DFT (r2SCAN) predicts that Ge1 Li2 O4 Rb2 [P-1, triclinic] has an RMS atomic displacement (Ge, a axis, 298 K) of 0.081 Å, a √⟨u_b²⟩ of Ge at 298 K of 0.087 Å, a r.m.s. amplitude of thermal vibration of Ge along the c-axis at T = 298 K of 0.092 Å, an RMS atomic displacement (O, a axis, 298 K) of 0.107 Å, a √⟨u_b²⟩ of O at 298 K of 0.117 Å and a r.m.s. amplitude of thermal vibration of O along the c-axis at T = 298 K of 0.116 Å.
r2SCAN+U gives CrZrSbO6 [P42nm] a r.m.s. amplitude of thermal vibration of O along the c-axis at T = 298 K of 0.065 Å and a root mean square atomic displacement (O, ⊥ c, 298 K) of 0.076 Å.
r2SCAN+U predicts that La2 Mg1 O6 V1 [P21/c, monoclinic] has an RMS atomic displacement (V, a axis, 298 K) of 0.059 Å, a √⟨u_b²⟩ of V at 298 K of 0.060 Å, a r.m.s. amplitude of thermal vibration of V along the c-axis at T = 298 K of 0.060 Å, an RMS atomic displacement (O, a axis, 298 K) of 0.081 Å, a √⟨u_b²⟩ of O at 298 K of 0.087 Å and a r.m.s. amplitude of thermal vibration of O along the c-axis at T = 298 K of 0.080 Å.
DFT (r2SCAN) predicts that Zr2Pd2GaSb [I-42d] has a r.m.s. amplitude of thermal vibration of Sb along the c-axis at T = 298 K of 0.071 Å and a root mean square atomic displacement (Sb, ⊥ c, 298 K) of 0.068 Å.
DFT (r2SCAN) predicts that Ca1 N1 O2 Ta1 [Pmc21, orthorhombic] has an RMS atomic displacement (Ca, a axis, 298 K) of 0.087 Å, a √⟨u_b²⟩ of Ca at 298 K of 0.081 Å, a r.m.s. amplitude of thermal vibration of Ca along the c-axis at T = 298 K of 0.086 Å, an RMS atomic displacement (Ta, a axis, 298 K) of 0.053 Å, a √⟨u_b²⟩ of Ta at 298 K of 0.055 Å and a r.m.s. amplitude of thermal vibration of Ta along the c-axis at T = 298 K of 0.056 Å.
DFT (r2SCAN) gives C1 Ca1 K2 O8 Si2 [P6322, hexagonal] a r.m.s. amplitude of thermal vibration of K along the c-axis at T = 298 K of 0.111 Å, a root mean square atomic displacement (K, ⊥ c, 298 K) of 0.117 Å, a r.m.s. amplitude of thermal vibration of Ca along the c-axis at T = 298 K of 0.082 Å, a root mean square atomic displacement (Ca, ⊥ c, 298 K) of 0.088 Å, a r.m.s. amplitude of thermal vibration of Si along the c-axis at T = 298 K of 0.078 Å and a root mean square atomic displacement (Si, ⊥ c, 298 K) of 0.074 Å.
DFT (r2SCAN) gives CaC2-III an RMS atomic displacement (Ca, a axis, 298 K) of 0.102 Å, a √⟨u_b²⟩ of Ca at 298 K of 0.105 Å, a r.m.s. amplitude of thermal vibration of Ca along the c-axis at T = 298 K of 0.103 Å, an RMS atomic displacement (C, a axis, 298 K) of 0.112 Å, a √⟨u_b²⟩ of C at 298 K of 0.140 Å and a r.m.s. amplitude of thermal vibration of C along the c-axis at T = 298 K of 0.110 Å.
DFT (r2SCAN) predicts that F8 Na3 Ta1 [C2/c, monoclinic] has an RMS atomic displacement (Na, a axis, 298 K) of 0.149 Å, a √⟨u_b²⟩ of Na at 298 K of 0.116 Å, a r.m.s. amplitude of thermal vibration of Na along the c-axis at T = 298 K of 0.156 Å, an RMS atomic displacement (Ta, a axis, 298 K) of 0.093 Å, a √⟨u_b²⟩ of Ta at 298 K of 0.085 Å and a r.m.s. amplitude of thermal vibration of Ta along the c-axis at T = 298 K of 0.094 Å.
DFT (r2SCAN) gives Fe1 Sb2 [Pnnm, orthorhombic] an RMS atomic displacement (Fe, a axis, 298 K) of 0.070 Å, a √⟨u_b²⟩ of Fe at 298 K of 0.068 Å, a r.m.s. amplitude of thermal vibration of Fe along the c-axis at T = 298 K of 0.077 Å, an RMS atomic displacement (Sb, a axis, 298 K) of 0.076 Å, a √⟨u_b²⟩ of Sb at 298 K of 0.075 Å and a r.m.s. amplitude of thermal vibration of Sb along the c-axis at T = 298 K of 0.082 Å.
DFT (r2SCAN) predicts that CuScSeS [C2/m] has an RMS atomic displacement (Se, a axis, 298 K) of 0.081 Å, a √⟨u_b²⟩ of Se at 298 K of 0.092 Å, a r.m.s. amplitude of thermal vibration of Se along the c-axis at T = 298 K of 0.086 Å, an RMS atomic displacement (S, a axis, 298 K) of 0.086 Å, a √⟨u_b²⟩ of S at 298 K of 0.078 Å and a r.m.s. amplitude of thermal vibration of S along the c-axis at T = 298 K of 0.092 Å.
r2SCAN+rVV10 predicts that C12H4F6 [C2/c, monoclinic] has an RMS atomic displacement (C, a axis, 298 K) of 0.137 Å, a √⟨u_b²⟩ of C at 298 K of 0.158 Å, a r.m.s. amplitude of thermal vibration of C along the c-axis at T = 298 K of 0.136 Å, an RMS atomic displacement (H, a axis, 298 K) of 0.209 Å, a √⟨u_b²⟩ of H at 298 K of 0.211 Å and a r.m.s. amplitude of thermal vibration of H along the c-axis at T = 298 K of 0.204 Å.
r2SCAN+rVV10 predicts that Br4 Os1 Y4 [C2/c, monoclinic] has an RMS atomic displacement (Y, a axis, 298 K) of 0.092 Å, a √⟨u_b²⟩ of Y at 298 K of 0.091 Å, a r.m.s. amplitude of thermal vibration of Y along the c-axis at T = 298 K of 0.086 Å, an RMS atomic displacement (Os, a axis, 298 K) of 0.079 Å, a √⟨u_b²⟩ of Os at 298 K of 0.078 Å and a r.m.s. amplitude of thermal vibration of Os along the c-axis at T = 298 K of 0.069 Å.
DFT (r2SCAN) predicts that Be1 Se4 Zn3 [I-42m, tetragonal] has a r.m.s. amplitude of thermal vibration of Zn along the c-axis at T = 298 K of 0.105 Å, a root mean square atomic displacement (Zn, ⊥ c, 298 K) of 0.105 Å, a r.m.s. amplitude of thermal vibration of Be along the c-axis at T = 298 K of 0.101 Å, a root mean square atomic displacement (Be, ⊥ c, 298 K) of 0.102 Å, a r.m.s. amplitude of thermal vibration of Se along the c-axis at T = 298 K of 0.088 Å and a root mean square atomic displacement (Se, ⊥ c, 298 K) of 0.088 Å.
DFT (r2SCAN) predicts that Ba1 Pt1 Sn3 [I4mm, tetragonal] has a r.m.s. amplitude of thermal vibration of Ba along the c-axis at T = 298 K of 0.103 Å, a root mean square atomic displacement (Ba, ⊥ c, 298 K) of 0.105 Å, a r.m.s. amplitude of thermal vibration of Pt along the c-axis at T = 298 K of 0.087 Å, a root mean square atomic displacement (Pt, ⊥ c, 298 K) of 0.092 Å, a r.m.s. amplitude of thermal vibration of Sn along the c-axis at T = 298 K of 0.093 Å and a root mean square atomic displacement (Sn, ⊥ c, 298 K) of 0.096 Å.
r2SCAN+rVV10 gives CuCd2GaTe4 [I-42m] a r.m.s. amplitude of thermal vibration of Cu along the c-axis at T = 298 K of 0.144 Å, a root mean square atomic displacement (Cu, ⊥ c, 298 K) of 0.143 Å, a r.m.s. amplitude of thermal vibration of Cd along the c-axis at T = 298 K of 0.135 Å, a root mean square atomic displacement (Cd, ⊥ c, 298 K) of 0.144 Å, a r.m.s. amplitude of thermal vibration of Ga along the c-axis at T = 298 K of 0.118 Å and a root mean square atomic displacement (Ga, ⊥ c, 298 K) of 0.119 Å.
DFT (r2SCAN) gives Ba1 O3 Pt1 Sr1 [C2/m, monoclinic] an RMS atomic displacement (Ba, a axis, 298 K) of 0.074 Å, a √⟨u_b²⟩ of Ba at 298 K of 0.081 Å, a r.m.s. amplitude of thermal vibration of Ba along the c-axis at T = 298 K of 0.084 Å, an RMS atomic displacement (Sr, a axis, 298 K) of 0.088 Å, a √⟨u_b²⟩ of Sr at 298 K of 0.089 Å and a r.m.s. amplitude of thermal vibration of Sr along the c-axis at T = 298 K of 0.096 Å.
DFT (r2SCAN) gives Sr2CuRhO5 [Cmc21] an RMS atomic displacement (Rh, a axis, 298 K) of 0.057 Å, a √⟨u_b²⟩ of Rh at 298 K of 0.078 Å, a r.m.s. amplitude of thermal vibration of Rh along the c-axis at T = 298 K of 0.063 Å, an RMS atomic displacement (O, a axis, 298 K) of 0.079 Å, a √⟨u_b²⟩ of O at 298 K of 0.094 Å and a r.m.s. amplitude of thermal vibration of O along the c-axis at T = 298 K of 0.096 Å.
r2SCAN+U predicts that orthorhombic Li2NiO2 has an RMS atomic displacement (Li, a axis, 298 K) of 0.099 Å, a √⟨u_b²⟩ of Li at 298 K of 0.094 Å, a r.m.s. amplitude of thermal vibration of Li along the c-axis at T = 298 K of 0.105 Å, an RMS atomic displacement (Ni, a axis, 298 K) of 0.054 Å, a √⟨u_b²⟩ of Ni at 298 K of 0.079 Å and a r.m.s. amplitude of thermal vibration of Ni along the c-axis at T = 298 K of 0.062 Å.
r2SCAN+U gives MgMnO2 [R-3m] a r.m.s. amplitude of thermal vibration of Mg along the c-axis at T = 298 K of 0.068 Å, a root mean square atomic displacement (Mg, ⊥ c, 298 K) of 0.068 Å, a r.m.s. amplitude of thermal vibration of Mn along the c-axis at T = 298 K of 0.070 Å, a root mean square atomic displacement (Mn, ⊥ c, 298 K) of 0.072 Å, a r.m.s. amplitude of thermal vibration of O along the c-axis at T = 298 K of 0.070 Å and a root mean square atomic displacement (O, ⊥ c, 298 K) of 0.070 Å.
DFT (r2SCAN) predicts that Li3AmSb2 [P-3m1] has a r.m.s. amplitude of thermal vibration of Li along the c-axis at T = 298 K of 0.159 Å, a root mean square atomic displacement (Li, ⊥ c, 298 K) of 0.142 Å, a r.m.s. amplitude of thermal vibration of Am along the c-axis at T = 298 K of 0.089 Å, a root mean square atomic displacement (Am, ⊥ c, 298 K) of 0.094 Å, a r.m.s. amplitude of thermal vibration of Sb along the c-axis at T = 298 K of 0.104 Å and a root mean square atomic displacement (Sb, ⊥ c, 298 K) of 0.097 Å.
DFT (r2SCAN) predicts that Ba2 Hf1 O2 S2 [I4/mmm, tetragonal] has a r.m.s. amplitude of thermal vibration of S along the c-axis at T = 298 K of 0.079 Å and a root mean square atomic displacement (S, ⊥ c, 298 K) of 0.087 Å.
r2SCAN+rVV10 predicts that Cd2 K2 O1 Se2 [C2/m, monoclinic] has an RMS atomic displacement (O, a axis, 298 K) of 0.104 Å, a √⟨u_b²⟩ of O at 298 K of 0.162 Å, a r.m.s. amplitude of thermal vibration of O along the c-axis at T = 298 K of 0.156 Å, an RMS atomic displacement (Se, a axis, 298 K) of 0.136 Å, a √⟨u_b²⟩ of Se at 298 K of 0.111 Å and a r.m.s. amplitude of thermal vibration of Se along the c-axis at T = 298 K of 0.131 Å.
DFT (r2SCAN) predicts that Al4 As2 O9 [Pbam, orthorhombic] has an RMS atomic displacement (Al, a axis, 298 K) of 0.063 Å, a √⟨u_b²⟩ of Al at 298 K of 0.064 Å, a r.m.s. amplitude of thermal vibration of Al along the c-axis at T = 298 K of 0.058 Å, an RMS atomic displacement (As, a axis, 298 K) of 0.062 Å, a √⟨u_b²⟩ of As at 298 K of 0.062 Å and a r.m.s. amplitude of thermal vibration of As along the c-axis at T = 298 K of 0.065 Å.
DFT (r2SCAN) gives B1 Ba1 F3 O1 [P21/c, monoclinic] an RMS atomic displacement (Ba, a axis, 298 K) of 0.097 Å, a √⟨u_b²⟩ of Ba at 298 K of 0.104 Å, a r.m.s. amplitude of thermal vibration of Ba along the c-axis at T = 298 K of 0.085 Å, an RMS atomic displacement (B, a axis, 298 K) of 0.099 Å, a √⟨u_b²⟩ of B at 298 K of 0.093 Å and a r.m.s. amplitude of thermal vibration of B along the c-axis at T = 298 K of 0.075 Å.